Compound, Space group, Case, Method, Remark, Result
GaLaO4Sr, I4mm, Mg-for-La substitution, r²SCAN with HSE06 band edges, further charges may be stable, full width at half maximum of the emission band at 300 K for electron capture at charge 0 0.59 eV
ordered Mg0.25Cd0.75S, P-43m, Mg vacancy, r²SCAN+rVV10 with HSE06 band edges, further charges may be stable, full width at half maximum of the emission band at 300 K for electron capture at charge -1 0.43 eV